First-principles data

Formula, Symmetry, Functional, Remark, Result
RbIF6, R-3m, HSE06+BSE, -, binding energy of the lowest direct exciton 2.373 eV; energy of the lowest bright exciton 2.825 eV; onset of strong absorption (10 per μm) 2.723 eV; reflectance at 589 nm 7.096 %; refractive index at 589 nm 1.726
C6H2F4 (tetrafluorobenzene), #14, HSE06+BSE, -, binding energy of the lowest direct exciton 2.340 eV; refractive index at 589 nm with excitons 1.774
LuAgMo2O8, #164, HSE06+BSE, doubtful, binding energy of the lowest direct exciton 1.906 eV; energy of the lowest bright exciton 3.615 eV; refractive index at 589 nm with excitons 1.957
GaTaO4, Cmmm, HSE06+BSE, -, binding energy of the lowest direct exciton 0.470 eV; refractive index at 589 nm with excitons 2.240